Calculated properties

* GaV2O5 (space group P-1), (010) surface, ending in 2 O over 2 O and GaVO2: r2SCAN meta-GGA work function 5.00 eV